Simulation summary

According to r2SCAN, LaRhIr2B2 (space group Cmmm) has a nearest-neighbour Ir–B distance of 2.23 Å, a nearest-neighbour Rh–B distance of 2.24 Å and a shortest La–La distance of 3.11 Å.
At the r2SCAN level, tetragonal Ru₂HfIn intermetallic (space group P4/mmm, tetragonal) shows an imaginary part of the interband dielectric function at 0.5 eV of 30, an imaginary part of the interband dielectric function at 0.75 eV of 15, an imaginary part of the interband dielectric function at 1 eV of 8.7, an imaginary part of the interband dielectric function at 1.25 eV of 9.0, an imaginary part of the interband dielectric function at 1.5 eV of 13 and an imaginary part of the interband dielectric function at 2 eV of 17.